DFT results

Task: estimate the r2SCAN+rVV10 result for tetragonal Li9Cu2O2F7 [I4/mmm, tetragonal].
Answer: net magnetic moment μ 0.0 μB/atom

Task: estimate the HSE06 hybrid DFT result for monoclinic potassium dititanate [C2/m, monoclinic].
Answer: computed energy gap 5.0 eV